Crystal	Space group	System	Method	Remark	Result
Na₂In₂OSe₃	C2	-	DFT-r2SCAN	-	lowest optical phonon frequency at Γ (imaginary shown as negative) 61.38 cm⁻¹; direction-averaged optical dielectric constant 4.786; directionally averaged long-wavelength refractive index 2.188
ordered Sr₀.₅Ca₀.₅ZrO₃	Cmmm	-	DFT-r2SCAN	-	elastic tensor component C11 291 GPa; elastic tensor component C12 60.4 GPa; elastic tensor component C13 93.4 GPa; elastic tensor component C22 277 GPa; elastic tensor component C23 98.9 GPa; elastic tensor component C33 380 GPa
K₂AgVS₄	Fddd	electron carriers	r²SCAN with spin–orbit coupling	The undoped crystal's own electrons and holes change the coefficient by 10 μV/K or more up to 10¹⁸ per cm³ at 900 K, and the second set's often at heavier doping and lower temperature too. Those values hang on the gap, and on giving electrons and holes the same relaxation time. r2SCAN usually makes a gap too narrow; The electrons are so heavy that they may hop rather than move in bands, which the calculation assumes	Seebeck coefficient α for a doping density of 1e+18/cm³ at 300 K -702 μV/K; Seebeck coefficient α for a doping density of 1e+19/cm³ at 300 K -504 μV/K; Seebeck coefficient α for a doping density of 1e+20/cm³ at 300 K -307 μV/K; Seebeck coefficient α for a doping density of 1e+21/cm³ at 300 K -127 μV/K
TlGa₁₃Te₂₀	R3	temperature: 300	r²SCAN+rVV10	-	c-axis phonon thermal conductivity κph at T = 300 K (Boltzmann transport equation, r²SCAN meta-GGA) 0.83 W/m·K